| Crystal | Space group | Case | Method | Remark | Result | lab value |
|---|---|---|---|---|---|---|
| W₂SeS₃ | P6̄m2, hexagonal | - | HSE06 + spin-orbit coupling | - | intrinsic carrier concentration at 600 K 1.2e+15 cm^-3; intrinsic carrier concentration at 900 K 8.7e+16 cm^-3 | - |
| (111) La₃AlTe₆ surface | Cmc2₁, orthorhombic | - | r²SCAN+rVV10 | - | surface energy per unit area 0.6 J m-2 | - |
| Ni₃Pa₂O₈ | C2/m, monoclinic | - | r²SCAN+U | - | b-axis electron effective mass 6.4 m_e; conduction-band effective mass 16° off the bc-plane normal 7.4 m_e; conduction-band effective mass at 16° from the c axis 31 m_e | - |
| (0001) YAgTeS surface | R3̄m, rhombohedral | S-terminated, with Y beneath, from the bulk band edges | r²SCAN+rVV10 | - | E_vac − E_CBM 3.9 eV | - |
| Sr2NbN3 | Cmc21 | - | r²SCAN | without LO-TO splitting | top zone-centre optical mode 845 cm^-1 | - |
| Pt₇Ni | Fm3̄m, cubic | -2% strain applied along the [111] axis | MACE-MPA-0 (machine-learned potential) | - | E_strained − E_unstrained 4.368 meV atom⁻¹; σ_uniaxial (tensile > 0) -4.614 GPa | - |
| Cs3KPb4 | Cmcm | - | r²SCAN | - | n(Pb 6p) per atom summed over filled states 2.9; lead 6p band centre (filled states only, valence band top at zero) -1.27 eV | - |
| Fe₃Co | P4/nmm, tetragonal | - | r²SCAN | - | heat of formation -0.1 eV/atom | - |
| Sc2AuAg3 | P4mm | - | PET-OMat-S (machine-learned potential) | without LO-TO splitting | top zone-centre optical mode 217 cm^-1 | - |
| nickel metasilicate | R3̄, rhombohedral | - | r²SCAN+U+rVV10 | - | ρ_calc 5.15 g cm⁻³; formation energy ΔEcp relative to the most competing phases 74 meV atom⁻¹ | - |
| Hg₂PuF₄ | C2/m, monoclinic | - | r²SCAN+U | - | nearest-neighbour bond length d(Pu–F) 2.15 angstrom; nearest-neighbour bond length d(Hg–F) 2.83 angstrom | - |
| Ru₃Si₂ | P3̄m1, trigonal | - | GGA-PBEsol | - | basal-plane ρλ 5.614 10⁻¹⁶ Ω m²; ρλ figure of merit for c-axis transport 7.253 10⁻¹⁶ Ω m²; VRH Poisson's ratio 0.363; polycrystalline longitudinal elastic wave velocity vl 6.152 km/s; transverse sound velocity vt of the polycrystalline aggregate 2.853 km/s; Debye temperature from elastic constants 399.5 K | - |
| InNb3(PO4)6 | R3 | - | r²SCAN | - | stiffness matrix element C11 125 GPa; stiffness matrix element C12 22.9 GPa; stiffness matrix element C13 42.3 GPa; stiffness matrix element C33 65.6 GPa; stiffness matrix element C44 48.0 GPa; stiffness matrix element C14 -11.5 GPa | - |
| Mg₄IrCu | I422, tetragonal | - | PBEsol + spin-orbit coupling | - | ħΩ_p 2.5 eV; root-mean-square Fermi velocity 0.46 ×10⁶ m/s; Allen–Dynes logarithmically averaged phonon energy 15 meV; ħω̄_2 21 meV; λ⟨(ħω)²⟩ 52 meV²; energy below which phonons contribute 50% of the EPC constant λ 17 meV | - |
| NH₄(C₂HO₄)(C₂H₂O₄)·2H₂O | P1̄, triclinic | - | r²SCAN+rVV10 | - | me* (DOS) 8.8 m_e; effective density of states in the conduction band at 300 K 6.5e+20 cm^-3; spacing of the two lowest CBs 0.30 eV; effective mass (holes) 17 m_e; DOS effective mass m*_DOS (holes) 11 m_e; effective density of states in the valence band at 300 K 9.5e+20 cm^-3 | - |
| BaZrBr₆ | C2/m, monoclinic | - | r²SCAN+rVV10 | - | ΔE_hull 53 meV atom⁻¹; cohesive energy per atom 4.03 eV/atom; ρ_calc 4.28 g cm⁻³ | - |
| C₄H₁₀Cu₂I₂N₂ | C2/c, monoclinic | - | HSE | - | theoretical minimum vertical gap between the valence and conduction bands 3.83 eV; theoretical Eg^SOC 3.73 eV; theoretical smallest same-k valence-to-conduction gap with SOC 3.80 eV | - |
| Li₃AgGe₂O₆ | P2₁, monoclinic | - | r²SCAN | - | theoretical band gap 1.8 eV | - |
| La₃NiRh₂InSn₂ | Amm2, orthorhombic | - | r²SCAN | - | electric field gradient (EFG) Vzz at nickel nuclei -1.97 ×10²¹ V/m²; η of the EFG at Ni 0.63; magnitude of CQ(Ni) 7.71 MHz; highest-frequency Ni NQR line 4.10 MHz; electric field gradient (EFG) Vzz at rhodium nuclei 14.6 ×10²¹ V/m²; η of the EFG at Rh 0.24 | - |
| Mo (110)/SrBi₂Ta₂O₉ (100) junction | - | - | r²SCAN+rVV10 | this method failed a lab check: work of separation | ideal work of separation 3.35 J m-2 | - |
| FePSe | P21/c | - | r²SCAN | - | nearest-neighbour bond length d(Fe–P) 2.19 angstrom; nearest-neighbour bond length d(P–Se) 2.38 angstrom | - |
| La2Fe2O3S2 | I4/mmm | neutral Fe vacancy, Fe-rich | r²SCAN | - | formation energy before geometry optimization 1.42 eV; change in total magnetization 4 μB | - |
| ScMg3 | P4/mmm | - | r²SCAN | - | CIELAB lightness L* 79; CIELAB a* 3; CIELAB b* -4; C* value in CIELAB color space 5 | - |
| Cs₂HgSnS₄ | P2₁/c, monoclinic | - | r²SCAN+rVV10 | - | incompressibility 15 GPa | - |
| BiMgIrO₆ | P3̄1c, trigonal | - | r²SCAN | - | average vibrational frequency of the bismuth atoms 126 cm^-1; average vibrational frequency of the magnesium atoms 245 cm^-1; average vibrational frequency of the iridium atoms 207 cm^-1; average vibrational frequency of the oxygen atoms 437 cm^-1 | - |
| La3Cu2Al4 | C2/m | - | r²SCAN | - | width of the hyperbolic region 0.00 eV; ⟨ε2^inter⟩ (800–2500 nm) 38 | - |
| Pd (111)/LiAlGe (110) junction | - | - | r²SCAN+rVV10 | - | shortest distance across the interface 2.34 angstrom; interface dipole potential 1.62 eV | - |
| zirconium dialuminide | P6/mmm, hexagonal | -1.5% strain applied along the [11̄00] axis | GGA-PBEsol | - | volume 18 Å³/atom | - |
| BaMnSc₂S₅ | Cmcm, orthorhombic | - | r²SCAN+U+rVV10 | - | ρ_calc 3.77 g cm⁻³; formation energy ΔEcp relative to the most competing phases 24 meV atom⁻¹ | - |
| C₆H₁₅ClN₄O₂ | P1, triclinic | - | HSE | - | theoretical band gap 6.5 eV | - |
| ThIrSi3 | I4mm | - | PBEsol + spin-orbit coupling | - | electron–phonon mass-enhancement parameter λ 0.46; proportion of the total e-ph coupling strength λ carried by the three lowest-lying branches 27 %; superconducting critical temperature Tc 0.78 K; superconducting critical temperature Tc (anisotropic calculation) 0.82 K; McMillan Tc 0.95 K; Tc^AD 0.97 K | superconducting temperature = 1.75 K (tI10) |
| Ta2Zn3Pt3 | Pmc21 | 2 + 2 superlattice | GGA-PBEsol | - | near-Fermi-level density of states (DOS, window half-width ≈ 0.4 eV) 0.523 states/eV per atom | - |